DFT results

InNiCl$_3$ in P4/mbm | r2SCAN+U+rVV10 | cell volume 221.2 Å³ | number of formula units Z 2
Pd$_2$FeLi in P4/mmm | r2SCAN | cell volume 54.16 Å³ | number of atoms in the cell 4
GaInCu$_2$O$_4$ in P$\bar{3}$m1 | PBE+D4 | cell volume 99.93 Å³ | number of formula units Z 1
K$_2$Hg$_2$O$_4$ in Cmmm | r2SCAN | cell volume 285.9 Å³ | number of atoms in the cell 16
CuAl in R-3m | EAM (force field) | cell volume (hexagonal axes) 77.90 Å³ | number of formula units Z 3
alpha-As2Te3 in C2/m | vdW-DF-cx | cell volume 554.0 Å³ | number of atoms in the cell 20
beta-RbSiH$_3$ | r2SCAN+rVV10 | cell volume (10 atoms) 176.0 Å³ | volume per atom 17.60 Å³
PtPdTe$_2$ in C2/m | PBE+D3(BJ) | cell volume (16 atoms) 354.4 Å³
chalcopyrite CdSiAs2 in I-42d | r2SCAN | cell volume (16 atoms) 383.5 Å³
GaAuCd$_2$Te$_4$ in I$\bar{4}$2m | r2SCAN+rVV10 | cell volume 511.4 Å³ | number of atoms in the cell 16
Nb3Sb in Pm-3n | PBEsol | cell volume (Z = 2) 143.5 Å³
SnS$_2$ in R$\bar{3}$m | SevenNet-l3i5+D3(BJ) (machine-learned potential) | cell volume (hexagonal axes, 27 atoms) 614.9 Å³
CrInBa$_2$N$_4$ in P$\bar{1}$ | r2SCAN | cell volume (80 atoms) 1426 Å³
Ir$_6$Zr$_2$B in Fm$\bar{3}$m | r2SCAN | cell volume 526.0 Å³ | number of formula units Z 4
Ag$_2$CsF$_6$ in Aea2 | r2SCAN | cell volume (36 atoms) 610.6 Å³
bcc Cr | LDA | cell volume (2 atoms) 21.58 Å³